First-principles data

r²SCAN+rVV10 predicts that half-Heusler MgNiBi (space group F-43m) has a cell volume V of 235.3 Å³ and a number of atoms in the cell of 12.
hybrid DFT (HSE06) gives NbSi₃C₃Sn (space group Pm) a cell volume V (Z = 1) of 110.0 Å³ and a volume per atom of 13.75 Å³.
DFT (PBEsol) gives ScHf₂NbCo₈ (space group R3m) a cell volume V (hexagonal axes) of 457.2 Å³ and a number of atoms in the cell of 36.
DFT (r2SCAN) predicts that Y₂Ru₃Ge (space group R-3m) has a cell volume V (hexagonal axes, 18 atoms) of 320.8 Å³ and a volume per atom of 17.82 Å³.